Computed values

Crystal; Space group; Case; Theory; Remark; Result; measured
TiO2; Pnma, No. 62; -; DFT (r2SCAN); -; "energy above the convex hull 88 meV/atom; cohesive energy of the solid 6.69 eV atom⁻¹; mass per unit volume 3.86 g/cm3"; TiO2 (phase not stated): cohesive energy 6.47 eV per atom, density 4 g/cm³
Ca2CdSb2; Pnma, No. 62; -; r2SCAN+rVV10; -; "r.m.s. amplitude of vibration of calcium parallel to the a axis at 298 K 0.164 Å; root-mean-square displacement of calcium atoms along b at 298 K 0.108 Å; rms displacement of Ca along c at 298 K 0.115 Å; r.m.s. amplitude of vibration of cadmium parallel to the a axis at 298 K 0.127 Å; root-mean-square displacement of cadmium atoms along b at 298 K 0.108 Å; rms displacement of Cd along c at 298 K 0.119 Å"; -
Hg2BeTe3; Cmc21, No. 36; T = 300 K; r2SCAN+rVV10; -; "κL along a 0.62 W/(m·K); lattice thermal conductivity κl in the b direction 0.74 W/(m·K); LTC along the c-axis 0.80 W/(m·K)"; -
L21 NbCo2Al; -; magnesium incorporated on the cobalt sublattice (Mg_{Co}), 1/16 substitution; DFT (r2SCAN); -; ΔE_sub 2.05 eV; -
MoRh2Pt; Pmm2; +1.5% uniaxial strain along [010]; MACE-MPA-0 (machine-learned potential); -; volume 14.9 Å3/atom; -
BaSe2S; P-421m; -; HSE06 + SOC; -; thermoelectric power of the undoped crystal at 900 K with density-of-states scattering -1007 μV/K; -
RbGeI3; Pnma, No. 62; -; r2SCAN+rVV10 shifted to the HSE06 gap; -; "static refractive index n(0) 2.37; clamped-ion dielectric permittivity ε(∞) 5.63; RI at 589 nm 2.58; static electronic birefringence 0.105; refractive-index anisotropy at 589 nm 0.161; Vd 8.1"; -
Ti2CoGa; P4/mmm, No. 123; -; DFT (r2SCAN); -; "dNN(Ti–Co) 2.61 Å; dNN(Ti–Ga) 2.72 Å"; -
LaYO3; Imma, No. 74; electrons in the conduction band; HSE06 + SOC; -; "highest power factor normalised by the relaxation time at 300 K 4.0 ×10¹⁰ W/(m K² s); highest power factor normalised by the relaxation time at 600 K 13 ×10¹⁰ W/(m K² s); highest power factor normalised by the relaxation time at 900 K 25 ×10¹⁰ W/(m K² s)"; -
ordered AgGa0.5Al0.5S2; I-4, No. 82; silicon incorporated on the gallium sublattice (Si_{Ga}), in the growth environment that most promotes this defect; r2SCAN with HSE06 band edges; further charges may be stable; E_form (EF at midgap) 0.49 eV; -
LaY2Mg3Ir3; Amm2, No. 38; -; DFT (r2SCAN); -; bulk modulus B0 93 GPa; -
TiNbN2; P4/mmm, No. 123; (001) in-plane biaxial strain of -1.6%; vdW-DF-cx; -; volume 9.9 Å3/atom; -
Ti3ReCo2; P4/mmm, No. 123; -; DFT (PBEsol); -; E_form -0.43 eV atom⁻¹; -
TlScSe2; P63/mmc, No. 194; -; r2SCAN+rVV10; -; "shear modulus μ 29 GPa; Young's modulus (Y) 72 GPa"; -
Pnma LaYO3(001) on F-43m LuNiSb(110); -; -; r2SCAN+rVV10; -; "ideal work of separation 2.13 J m-2; d_min (film–substrate) 2.04 Å; interface dipole potential -1.18 eV"; -
orthorhombic SrCuO2; -; -; DFT (r2SCAN); -; spacing between the uppermost valence band and the next one of like spin 0.23 eV; -
Cu4P3Se4; P-1, No. 2; -; DFT (r2SCAN); -; "averaged Cu self-IFC 72 N/m; averaged P self-IFC 227 N/m; averaged Se self-IFC 128 N/m"; -
Sr4CuFe3O12; Im-3m, No. 229; -; r2SCAN+U; -; electric field gradient asymmetry η at the iron nucleus 0.00; -
ZnGa2SiAs4; I-42m, No. 121; phosphorus incorporated on the silicon sublattice (P_{Si}); r2SCAN with HSE06 band edges; -; "ZPL position for hole capture by a center of charge 0 1.22 eV; Franck–Condon shift for hole capture at charge 0 0.18 eV; mean energy of the phonons coupled to hole capture by a centre of charge 0 24 meV; lower bound on the Huang–Rhys factor S for hole capture in charge state 0 7.4; ΔEb (classical, nonradiative hole capture, q = 0) 1.56 eV; luminescence band maximum for radiative capture of a hole by the defect with charge 0 1.05 eV"; -
Sr3CaRh; C2/m, No. 12; -; DFT (r2SCAN); -; "C44 11.1 GPa; C55 11.6 GPa; C66 12.8 GPa; C15 3.4 GPa; C25 0.6 GPa; C35 5.1 GPa"; -
La6Cu2C; P21/c; -; DFT (r2SCAN); -; electron count per formula unit in the interstitial region 0.16; -
MgTaCo4; F-43m, No. 216; -; DFT (r2SCAN); -; "ε1 at 633 nm -4.0; dielectric loss factor ε″ at 633 nm wavelength 23"; -
Rb2H7P3O9; P-1, No. 2; -; DFT (r2SCAN); -; "shear modulus μ 6.4 GPa; Young's modulus (Y) 16.8 GPa; Poisson ratio (ν) 0.32; mass per unit volume 2.40 g/cm3; K 13.6 GPa; universal elastic anisotropy index 2.5"; -
La2ScRhO6; P21/c, No. 14; -; DFT (r2SCAN); -; "energy above the convex hull 0.0 meV/atom; cohesive energy of the solid 6.56 eV atom⁻¹; mass per unit volume 6.76 g/cm3"; -